Simulation summary

Compound & Space group & Theory & Volume of the conventional unit cell (Z = 2) [Å³] & Volume per atom [Å³] \\
\hline
monoclinic SnGeSiN$_{4}$ & P2$_{1}$/m & LDA & 179.1 & 12.79 \\